DFT results

* rock-salt ZrN, point defect V_N^{0}, N-rich growth conditions: r2SCAN E_f 3.6 eV
* TiCo (No. 62), point defect V_Co^{0}, Co-rich limit, 32-atom supercell: HSE06 (remark: doubtful: it includes the strain energy of another functional's geometry) E_f 1.0 eV
* ordered Mg0.375Cd0.25Zn0.375O (No. 8), point defect V_Zn^{0} (site 3 of 3), pure-element reservoirs, 32-atom supercell: SCAN+rVV10 (remark: doubtful: it includes the strain energy of another functional's geometry) E_f 6.2 eV
* Sr3Fe2O7 (No. 139), point defect V_O^{0}, O-rich growth conditions: r2SCAN+U E_f 0.6 eV
* NaNpCO5 (No. 31), point defect V_O^{0} (site 1 of 4), pure-element reservoirs, 32-atom supercell: MACE-MPA-0 (machine-learned potential) E_f 4.7 eV
* AgMgZnAlTe4 (I-4), neutral Te vacancy, Te-rich: r2SCAN+rVV10 E_f 2.9 eV
* HfVO4 (No. 13), point defect Hf_V^{0}, pure-element reservoirs, 24-atom supercell: HSE06 (remark: doubtful: it includes the strain energy of another functional's geometry) E_f -2.6 eV
* ZrTe, point defect V_Te^{0} in a sheet, Zr-rich limit, 36-atom supercell: r2SCAN+D3(BJ)-ATM (remark: doubtful: it includes the strain energy of another functional's geometry) E_f 1.1 eV
* V2Ru3Ir3 (No. 6), point defect Ru_V^{0} (site 1 of 2), pure-element reservoirs, 32-atom supercell: BEEF-vdW (remark: doubtful: it includes the strain energy of another functional's geometry) E_f 0.7 eV
* CaMg4Ag2 (No. 136), point defect V_Ca^{0}, pure-element reservoirs, 28-atom supercell: HSE06 (remark: doubtful: it includes the strain energy of another functional's geometry) E_f 2.5 eV
* HfTi3Ni3Si5 (No. 6), point defect V_Ti^{0} (next to 4 Ni, 6 Si and 2 Ti), pure-element reservoirs, 24-atom supercell: r2SCAN E_f 2.2 eV